DFT results

Formula & Space group & System & Theory & Remark & Result \\
\hline
Ba$_2$NiSeO$_6$ & R-3m & - & r²SCAN+U & - & formation enthalpy -2.0 eV/atom \\
6H-perovskite Ba$_3$LaRu$_2$O$_9$ & - & Re replacing Ru, 1/4 substitution & DFT-r2SCAN & doubtful & a-axis lattice constant 5.968 angstrom; c 14.95 angstrom; ⟨d$_{NN}$⟩ (dopant site, 6-fold coordination) 1.954 angstrom; relative variation of the volume per atom 0.491 % \\
Mn(PO$_4$)(OH) & P-1 & - & r²SCAN+U & - & net magnetization 0.44 T \\
Sc$_4$La$_4$Sb$_3$As & Amm2 & - & DFT-r2SCAN & - & formation enthalpy -0.9 eV/atom \\
La$_2$Ag$_6$Al$_9$ & P6/mmm & - & DFT-r2SCAN & - & worst-axis resistivity scaling figure of merit ρ$_0$ × λ 27.0 ×10⁻¹⁶ Ω m² \\
RhPt2Sn4 & C2/m & - & DFT-r2SCAN & - & formation enthalpy -0.5 eV/atom \\
CuAu-ordered InGaP2 & P-4m2 & at 300 K & DFT-r2SCAN & - & median free path ℓ of the phonons that carry heat 500 nm; median group velocity of heat-carrying phonons 2.5 km s⁻¹; median τ of heat-carrying phonons 190 ps \\
Bi$_2$(SeO$_3$)$_3$ (bismuth selenite) & P2$_1$/c & p-type carriers & r²SCAN with spin–orbit coupling & The holes are so heavy that they may hop rather than move in bands, which the calculation assumes & thermoelectric power at 900 K and a carrier density of 1e+18 cm⁻³ 812 μV K⁻¹; thermoelectric power at 900 K and a carrier density of 1e+19 cm⁻³ 614 μV K⁻¹; thermoelectric power at 900 K and a carrier density of 1e+20 cm⁻³ 415 μV K⁻¹; thermoelectric power at 900 K and a carrier density of 1e+21 cm⁻³ 220 μV K⁻¹ \\